Calculations on Ag2SiP2 [I-42d] with DFT-r2SCAN yield a cell volume V (20 atoms) of 367.0 Å³ and a volume per atom of 18.35 Å³.

With DFT (LDA), we obtain for Y4O [#221] a unit cell volume of 111.5 Å³, a number of atoms in the cell of 5 and a volume per atom of 22.31 Å³.

With DFT-PBEsol, we obtain for FeCoNiPt [#123] a unit cell volume of 95.74 Å³ and a number of formula units Z of 2.

With rMS-RPBEl, we obtain for Pt3Ag5 [#166] a unit-cell volume (hexagonal axes, Z = 3) of 386.4 Å³.

With DFT-r2SCAN, we obtain for Ca2Au3Sb [#25] a cell volume V of 139.6 Å³ and a number of formula units Z of 1.

With rSCAN, we obtain for ordered RuGe0.25Si0.75 [#146] a cell volume (hexagonal axes, 24 atoms) of 321.8 Å³.

Calculations on Sr2NiSi3 [P-62m] with DFT-r2SCAN yield a unit cell volume of 395.9 Å³ and a number of formula units Z of 3.

With DFT-PBEsol, we obtain for BaSr3Au2O [Immm] a unit cell volume of 408.2 Å³ and a number of atoms in the cell of 14.

Calculations on Hf3TiAlSi3 [#6] with DFT-PBEsol yield a unit cell volume of 133.5 Å³, a number of formula units Z of 1 and a volume per atom of 16.69 Å³.

Calculations on CsCdVO4 [#4] with DFT-r2SCAN yield a cell volume V of 547.1 Å³, a number of formula units Z of 4 and a volume per atom of 19.54 Å³.

With DFT-PBE, we obtain for rhombohedral GST124 a conventional cell volume (hexagonal axes) of 638.4 Å³ and a number of atoms in the cell of 21.

Calculations on Hf2GeSiO8 [#5] with MACE-MPA-0 (machine-learned potential) yield a unit cell volume of 526.6 Å³, a number of formula units Z of 2 and a volume per atom of 21.94 Å³.

With r²SCAN+rVV10, we obtain for InGa3As3P [#31] a unit cell volume of 370.1 Å³ and a number of formula units Z of 2.

With DFT-PBEsol, we obtain for AgNbO3 (silver niobium oxide) [#12] a conventional cell volume (40 atoms) of 570.0 Å³ and a volume per atom of 14.25 Å³.

Calculations on MgZn5S4Se2 [#156] with PET-OMat-S (machine-learned potential) yield a unit cell volume (Z = 1) of 261.5 Å³.

Calculations on Rh4CuAl5 [#123] with MACE-MPA-0 (machine-learned potential) yield a volume of the unit cell (Z = 1) of 134.3 Å³.

With PET-MAD-S 1.6 (machine-learned potential), we obtain for Ta3Nb [#225] a unit cell volume of 291.0 Å³ and a number of formula units Z of 4.

Calculations on BaRuNiO6 [#149] with DFT-HSE06 yield a volume of the conventional unit cell (Z = 1) of 123.8 Å³.

Calculations on Ti2MoSb [#123] with DFT-PBEsol yield a unit cell volume of 67.22 Å³, a number of atoms in the cell of 4 and a volume per atom of 16.81 Å³.

With DFT-r2SCAN, we obtain for AuIn5S4Se4 [#111] a cell volume V (14 atoms) of 377.7 Å³ and a volume per atom of 26.98 Å³.

With PET-MAD-S 1.6+D3(BJ) (machine-learned potential), we obtain for BiSb3Se2Te4 [#8] a unit cell volume (Z = 2) of 628.3 Å³.

With EAM (force field), we obtain for WAl5 [#182] a cell volume of 202.7 Å³, a number of formula units Z of 2 and a volume per atom of 16.89 Å³.

Calculations on KNa2Au3As2 [R-3m] with DFT-r2SCAN yield a unit cell volume (hexagonal axes, Z = 3) of 576.5 Å³.

With SevenNet-0 (machine-learned potential), we obtain for zinc-blende SiGe [F-43m] a unit cell volume of 175.3 Å³, a number of formula units Z of 4 and a volume per atom of 21.91 Å³.